First-principles data

1. InGaZnO4 [P2/m], Al on Zn's site next to F on O's site, an ordered alloy: r2SCAN lowest energy found relative to the nearest pair (charge +2, 3.85 Å apart) -0.21 eV, lowest energy found relative to the nearest pair (charge +2, 4.44 Å apart) -0.14 eV, lowest energy found relative to the nearest pair (charge +2, 4.95 Å apart) -0.09 eV